DFT results

RPBE predicts that the (010) facet of AuCu$_3$Sn$_4$ intermetallic (C2/m) (10.5 Å thick) (remark: doubtful: it includes the strain energy of another functional's geometry) has an E$_{surf}$ of 0.74 J m-2.
r2SCAN meta-GGA gives scandium zirconium nitride (ScZrN$_2$) (P4/mmm) an energy above the convex hull of competing phases of -7 meV per atom and a density of states at the Fermi level of 0.21 per eV per atom.
DFT-LDA predicts that pyrite-type CdSe$_2$ has an arithmetic mean of the Voigt and Reuss shear moduli of 22.09 GPa, a modulus of elasticity (Hill average) of 59.41 GPa, a second-order elastic constant C$_{11}$ of 89.62 GPa, a second-order elastic constant C$_{12}$ of 50.73 GPa and a second-order elastic constant C$_{44}$ of 24.06 GPa.
r2SCAN meta-GGA gives Mg2RuH4 (Cmcm) a formation enthalpy of -0.39 eV/atom.